formula & space group & method & result \\
\hline
barium hafnium tin oxide (Ba$_3$HfSn$_2$O$_9$) & P4/mmm, #123 & PBE & unit cell volume 221.0 Å³; number of atoms in the cell 15; volume per atom 14.73 Å³ \\
GeO$_8$Si$_3$ & P1, #1 & r2SCAN & volume of the unit cell (12 atoms) 183.7 Å³ \\
intermetallic Ti$_5$Rh$_4$Pt & P4/mmm, #123 & PET-OMat-S (machine-learned potential) & conventional cell volume (10 atoms) 151.2 Å³ \\
As$_2$KNaO$_7$Zn & P2$_1$/c, #14 & r2SCAN & unit-cell volume (Z = 4) 736.3 Å³ \\
potassium aluminum selenide (KAlSe$_2$) & C2, #5 & PET-MAD-S 1.6 (machine-learned potential) & cell volume (16 atoms) 550.1 Å³ \\
NiSnO$_3$ (nickel stannate) & R$\bar{3}$, #148 & rigid-ion Morse (force field) & unit cell volume (hexagonal axes, Z = 6) 337.6 Å³ \\
Ge$_4$S$_3$Te & R3m, #160 & PBEsol & volume of the unit cell (hexagonal axes) 543.6 Å³; number of formula units Z 3 \\
antifluorite potassium oxide & Fm$\bar{3}$m, #225 & vdW-DF2 & volume of the unit cell 277.1 Å³; number of atoms in the cell 12; volume per atom 23.09 Å³ \\
titanium silicide (Ti$_3$Si) & Cmcm, #63 & r2SCAN & unit cell volume 248.8 Å³; number of formula units Z 4; volume per atom 15.55 Å³ \\
Ga$_2$O$_7$Si$_2$ & C2/m, #12 & SevenNet-l3i5 (machine-learned potential) & cell volume V 236.2 Å³; number of atoms in the cell 22; volume per atom 10.74 Å³ \\
vanadium titanium silicide (VTi$_3$Si$_8$) & Pmm2, #25 & RPBE & unit cell volume 171.8 Å³; number of formula units Z 1 \\
GaAlN2 & P3m1 & PET-OMat-S (machine-learned potential) & volume of the unit cell 134.2 Å³; number of formula units Z 3 \\